First-principles data

WCrB (space group Pmma)
functional: r2SCAN
resistivity–mean free path product along the worst axis: 29.2 ×10⁻¹⁶ Ω m²
degree of spin polarization of the current: 6 %

Ca<sub>2</sub>Mg<sub>3</sub>Si<sub>4</sub> (space group C2/m, #12)
functional: r2SCAN
resistivity–mean free path product along the worst axis: 108 ×10⁻¹⁶ Ω m²

CrFe<sub>2</sub>Pt (space group I4/mmm, #139)
functional: r2SCAN
resistivity–mean free path product along the worst axis: 10.8 ×10⁻¹⁶ Ω m²
degree of spin polarization of the current: -3 %

SrCu<sub>3</sub>S<sub>3</sub> (space group R-3, #148)
functional: r2SCAN
resistivity–mean free path product along the worst axis: 83.3 ×10⁻¹⁶ Ω m²

LaPt<sub>2</sub>Al<sub>4</sub>Si (space group P4/nmm, #129)
functional: r2SCAN
resistivity–mean free path product along the worst axis: 30.6 ×10⁻¹⁶ Ω m²

V<sub>2</sub>IrPt<sub>8</sub> (space group C2/m, #12)
functional: r2SCAN
resistivity–mean free path product along the worst axis: 16.5 ×10⁻¹⁶ Ω m²
degree of spin polarization of the current: 19 %

Y2RhIrAl (space group Imm2)
functional: r2SCAN
resistivity–mean free path product along the worst axis: 33.2 ×10⁻¹⁶ Ω m²

Ba<sub>2</sub>Ir<sub>2</sub>Ge<sub>2</sub>B (space group C2/m, #12)
functional: r2SCAN
resistivity–mean free path product along the worst axis: 74.2 ×10⁻¹⁶ Ω m²